Computed values

Compound; Symmetry; Theory; Result
PtRh3Te8; C2/m; r²SCAN+rVV10; "plasma frequency 4.52 eV; rms Fermi velocity 6.69 ×10⁵ m/s; resistivity times mean free path 17.4 ×10⁻¹⁶ Ω m²; lowest plasma frequency 3.72 eV; highest plasma frequency 4.95 eV; resistivity times mean free path along best axis 14.8 ×10⁻¹⁶ Ω m²"
Ca2Mn2Ni15; R-3m; r2SCAN; "plasma frequency 3.32 eV; rms Fermi velocity 2.34 ×10⁵ m/s; resistivity times mean free path 15.3 ×10⁻¹⁶ Ω m²; lowest plasma frequency 3.28 eV; highest plasma frequency 3.38 eV; resistivity times mean free path along best axis 14.8 ×10⁻¹⁶ Ω m²"
Ni2CuSi4; R-3m; r2SCAN; "plasma frequency 6.17 eV; rms Fermi velocity 9.07 ×10⁵ m/s; resistivity times mean free path 12.1 ×10⁻¹⁶ Ω m²; lowest plasma frequency 3.62 eV; highest plasma frequency 7.11 eV; resistivity times mean free path along best axis 9.21 ×10⁻¹⁶ Ω m²"
HfNbB3; Cmcm; r2SCAN; "plasma frequency 4.18 eV; rms Fermi velocity 7.13 ×10⁵ m/s; resistivity times mean free path 21.2 ×10⁻¹⁶ Ω m²; lowest plasma frequency 3.87 eV; highest plasma frequency 4.57 eV; resistivity times mean free path along best axis 18.0 ×10⁻¹⁶ Ω m²"
Ni3B; Cmcm; r2SCAN; "plasma frequency 4.52 eV; rms Fermi velocity 3.41 ×10⁵ m/s; resistivity times mean free path 8.58 ×10⁻¹⁶ Ω m²; lowest plasma frequency 4.25 eV; highest plasma frequency 4.68 eV; resistivity times mean free path along best axis 8.17 ×10⁻¹⁶ Ω m²"
Cu5Zn4Al; P4/mmm; r2SCAN; "plasma frequency 8.31 eV; rms Fermi velocity 12.3 ×10⁵ m/s; resistivity times mean free path 9.00 ×10⁻¹⁶ Ω m²; lowest plasma frequency 8.04 eV; highest plasma frequency 8.44 eV; resistivity times mean free path along best axis 8.55 ×10⁻¹⁶ Ω m²"
ZrCu6Si2; P4/mmm; r2SCAN; "plasma frequency 4.85 eV; rms Fermi velocity 5.73 ×10⁵ m/s; resistivity times mean free path 13.1 ×10⁻¹⁶ Ω m²; lowest plasma frequency 4.79 eV; highest plasma frequency 4.97 eV; resistivity times mean free path along best axis 12.4 ×10⁻¹⁶ Ω m²"
Ni3Cu4Zn; C2/m; r2SCAN; "plasma frequency 4.95 eV; rms Fermi velocity 4.76 ×10⁵ m/s; resistivity times mean free path 10.1 ×10⁻¹⁶ Ω m²; lowest plasma frequency 4.15 eV; highest plasma frequency 5.38 eV; resistivity times mean free path along best axis 8.00 ×10⁻¹⁶ Ω m²"
VCrB2; Amm2; r2SCAN; "plasma frequency 4.97 eV; rms Fermi velocity 3.74 ×10⁵ m/s; resistivity times mean free path 8.27 ×10⁻¹⁶ Ω m²; lowest plasma frequency 4.24 eV; highest plasma frequency 5.34 eV; resistivity times mean free path along best axis 7.24 ×10⁻¹⁶ Ω m²"
Ag14GaSn; Amm2; r2SCAN; "plasma frequency 6.58 eV; rms Fermi velocity 10.0 ×10⁵ m/s; resistivity times mean free path 12.3 ×10⁻¹⁶ Ω m²; lowest plasma frequency 6.05 eV; highest plasma frequency 6.88 eV; resistivity times mean free path along best axis 10.8 ×10⁻¹⁶ Ω m²"
HfBi; P213; r2SCAN; "plasma frequency 3.98 eV; rms Fermi velocity 5.91 ×10⁵ m/s; resistivity times mean free path 19.0 ×10⁻¹⁶ Ω m²"
Ca3Ir4Al7; C2/m; r2SCAN; "plasma frequency 3.74 eV; rms Fermi velocity 4.92 ×10⁵ m/s; resistivity times mean free path 18.3 ×10⁻¹⁶ Ω m²; lowest plasma frequency 2.81 eV; highest plasma frequency 4.93 eV; resistivity times mean free path along best axis 10.8 ×10⁻¹⁶ Ω m²"